Simulation summary

- Ti2FeNiRh2Al2 (P-4m2, no. 115): r2SCAN meta-GGA plasma frequency 3.53 eV, RMS Fermi velocity 3.72 ×10⁵ m/s, product of resistivity and mean free path 15.1 ×10⁻¹⁶ Ω m², lowest free-carrier plasma energy 2.84 eV, ω_p,max 3.83 eV, ρ × λ (best axis) 12.5 ×10⁻¹⁶ Ω m²
- Cs3RbN6Br2 (P4, no. 75), at the lattice parameters of Cs3RbN6I2: r²SCAN+D3(BJ) mean electronic dielectric constant ε_∞ 2.525, zero-frequency electronic refractive index (directional average) 1.589, optical birefringence (extraordinary minus ordinary) -0.092